DFT results

* TiP2O7 in No. 14: DFT (r2SCAN) cell volume 514.8 Å³, number of atoms in the cell 40
* Ag2ZnSnS3 in No. 5: r2SCAN+rVV10 cell volume 578.5 Å³, number of atoms in the cell 28, volume per atom 20.66 Å³
* KInBiH in No. 156: rev-vdW-DF2 cell volume 116.0 Å³, number of formula units Z 1
* Zn4Sb2S in No. 123: DFT-PBE cell volume (Z = 1) 164.5 Å³